First-principles data

According to r2SCAN, ε-trinickel nitride has a transport spin polarisation P_t (negative for minority spin) of 0.00 %, a smallest unscreened plasma frequency for any polarisation direction of 2.56 eV, a max. eigenvalue of the ω_p tensor of 3.81 eV, an electron mean free path–resistivity product λρ_0 of 14.7 10⁻¹⁶ Ω m², a product of bulk resistivity and mean free path along the most favourable axis of 9.6 10⁻¹⁶ Ω m² and a resistivity–mean free path product along the least favorable axis of 20.0 10⁻¹⁶ Ω m².